First-principles data

monoclinic Sr₂Ca₄TeSe₅ in #5 by AM05 (remark: doubtful: it includes the strain energy of another functional's geometry) → E_mix (ref. SrCa₂Te₃ and SrCa₂Se₃, both Immm) 12.07 meV atom⁻¹